fluorite CaF2 (111)/GaSe (0001) (P6_3/mmc) heterojunction, coincidence cell 2 by r²SCAN+rVV10 with HSE06 band edges => valence band offset Ev(CaF2) − Ev(GaSe) -4.26 eV, conduction band offset Ec(CaF2) − Ec(GaSe) 3.44 eV
junction between Al0.75Ga0.25N and Al0.4375Ga0.5625N, (0001) orientation, at the in-plane lattice constant of GaN by HSE06 + spin-orbit coupling => conduction band offset Ec(Al0.4375Ga0.5625N) − Ec(Al0.75Ga0.25N) -0.408 eV, computed bandgap of Al0.75Ga0.25N 4.544 eV, computed bandgap of Al0.4375Ga0.5625N 4.003 eV
C16H13NO2 [P-1] by r²SCAN+rVV10 => computed smallest direct gap 3.71 eV
TaAs [R3m] by LDA => density of states N(E) averaged over approximately EF ± 0.2 eV 0.463 states/eV per atom, Fermi velocity averaged over the Fermi surface 3.061 10⁵ m/s
Al6Ge5 [R-3c], Br_Ge (4-fold site), 1-in-20 replacement by r²SCAN => unit-cell edge length a 11.52 Å, c-axis lattice parameter 11.72 Å, average distance from the impurity site to the 4 nearest atoms 2.771 Å, volume change per atom 1.472 %
ZnCs2Ge3Te8 [P2_12_12_1], after r2SCAN+rVV10 structural relaxation by HSE => computed smallest direct gap 1.17 eV [expt.: band gap = 1.07 eV (orthorhombic)]
AlPt4Sr2Si3 [P-4m2] by r²SCAN => elastic stiffness constant C11 177 GPa, elastic stiffness constant C12 71.4 GPa, elastic stiffness constant C13 112 GPa, elastic stiffness constant C33 170 GPa, elastic stiffness constant C44 61.5 GPa, elastic stiffness constant C66 14.9 GPa
M'-LuTaO4 [P2/c], electrons by HSE06 + spin-orbit coupling => Seebeck coefficient S at T = 900 K and doping concentration 1e+18 cm⁻³ -793 μV K⁻¹, Seebeck coefficient S at T = 900 K and doping concentration 1e+19 cm⁻³ -595 μV K⁻¹, Seebeck coefficient S at T = 900 K and doping concentration 1e+20 cm⁻³ -397 μV K⁻¹, Seebeck coefficient S at T = 900 K and doping concentration 1e+21 cm⁻³ -204 μV K⁻¹
Pu3SrRb4O12 [Im-3m] by r²SCAN => formation energy relative to the convex hull 0.0 meV/atom, energy of cohesion 5.07 eV atom⁻¹, density 6.86 g/cm3, spin-orbit-corrected formation energy per atom -2.704 eV atom⁻¹
MgSO4 [Cmcm], hole trapped by its own lattice distortion by r²SCAN => polaron binding energy 0.91 eV, energy level above the valence band maximum 2.49 eV, lattice distortion energy 1.58 eV, hopping barrier 0.09 eV
In2TeSe2 [I4_1md] by r²SCAN+rVV10 => computed Eg^dir (with SOC) 1.61 eV
CaPt2Al2 [P4/nmm] by r²SCAN => density of states at the Fermi level 0.48 per eV per atom
Ti3HfN [Pmn2_1] by GGA-PBEsol => density of states N(E) averaged over approximately EF ± 0.4 eV 0.838 states/eV per atom
IrMn3Sc2 [C2/m] by r²SCAN => density 7.59 g/cm3, energy relative to competing phases -22 meV/atom, energy of cohesion 4.62 eV atom⁻¹, electronic density of states at the Fermi level N(EF) 0.74 per eV per atom
NpCuRbS3 [Cmcm] by r²SCAN => Np-projected spin moment magnitude from a calculation with spin-orbit coupling 2.82 μB, total spin moment M_spin with spin–orbit coupling (SOC) 2.88 μB per formula unit
C7H7LaN2O8 [P-1] by r²SCAN+rVV10 shifted to the HSE06 gap => absorption threshold for vertical transitions at α = 1 μm⁻¹ 4.51 eV, computed onset–gap separation (E_onset − E_gap) 0.10 eV, absorption threshold for vertical transitions at α = 10 μm⁻¹ 5.11 eV, direct contribution to the absorption coefficient at 589 nm 0.00 per μm, ideal solar conversion efficiency of a 0.5 micron thick PV cell without phonon-assisted absorption 0.0 %
ZnCuY [Pnma] by r²SCAN => main component Vzz of the EFG tensor at Zn 3.24 ×10²¹ V/m², electric field gradient asymmetry η at the zinc nucleus 0.47, magnitude of the Zn quadrupole coupling constant 9.57 MHz, frequency of the uppermost Zn NQR line 2.76 MHz
RuNiZr2Sb2 [I-42d] by r²SCAN => static dielectric constant κ 25.4
CaTa2O3(PO4)2 [C2/c] by r²SCAN => formation energy relative to the convex hull 0.0 meV/atom, energy of cohesion 6.46 eV atom⁻¹, density 5.05 g/cm3, spin-orbit-corrected formation energy per atom -2.953 eV atom⁻¹
Li5NiCl8 [Cmmm] by r²SCAN+U => VB1–VB2 splitting in the spin channel of the VBM 0.20 eV, energy distance to the opposite-spin VBM 0.20 eV
Zn11NiLa [C2/m] by r²SCAN => density of states at the Fermi level 0.35 per eV per atom
amorphous aluminum phosphorus silicon lanthanum oxide (P/(Al+P+Si+La) = 0.24, Si/(Al+P+Si+La) = 0.13, La/(Al+P+Si+La) = 0.07) by r²SCAN+rVV10 (remark: a learned potential made the glass) => density 3.07 g/cm3
Ag6SeSF2 [P1] by r²SCAN => electron DOS mass mde 0.44 m_e, effective DOS Nc (T = 300 K) 7.2e+18 per cm³, energy separation between the two lowest conduction bands 1.72 eV, mh* 0.86 m_e, density-of-states mass md* for holes 1.8 m_e, effective valence band density of states (300 K) 6.1e+19 per cm³
NaLaP4O12 [P21/c] by r²SCAN shifted to the HSE06 gap => real part of the refractive index for E ∥ b at 589 nm 1.58, na(589 nm) 1.59, RI (λ = 589 nm, ⊥ ab plane) 1.61